First-principles data

r²SCAN+rVV10 with HSE06 band edges run on BPS4 [No. 23], substitutional Ge on the B site finished: transition level above valence band (+1/0) = 1.68 eV, transition level below conduction band (+1/0) = 1.41 eV, transition level above valence band (0/-1) = 1.92 eV, transition level below conduction band (0/-1) = 1.17 eV
DD-RSH-CAM run on Dy3CuGeSe7 [P63], N on Se's site, site 6c at 0.09 0.57 0.75 (remark: further charges may be stable; 4f levels left out) finished: transition level above valence band (0/-1) = 0.51 eV, transition level below conduction band (0/-1) = 1.77 eV